Calculated properties

SrTe₃O₈ in No. 15 | r2SCAN with spin–orbit coupling | hole-band spin splitting 0.00 meV | valence-band spin-splitting coefficient α 0.00 eV Å | spin-orbit-induced spin splitting in the conduction band 0.00 meV | k-linear conduction-band spin-splitting coefficient 0.00 eV Å
RbLiTeCl₆ in No. 149 | r2SCAN with spin–orbit coupling | hole-band spin splitting 12 meV | spin-orbit-induced spin splitting in the conduction band 250 meV
Cu₂C₃N₃H₅I₂ in No. 2 | r2SCAN with spin–orbit coupling | hole-band spin splitting 0.00 meV | valence-band spin-splitting coefficient α 0.00 eV Å | spin-orbit-induced spin splitting in the conduction band 0.00 meV | k-linear conduction-band spin-splitting coefficient 0.00 eV Å
K₅GaSn₂ intermetallic in No. 11 | r2SCAN with spin–orbit coupling | hole-band spin splitting 0.00 meV | valence-band spin-splitting coefficient α 0.00 eV Å | spin-orbit-induced spin splitting in the conduction band 0.00 meV | k-linear conduction-band spin-splitting coefficient 0.00 eV Å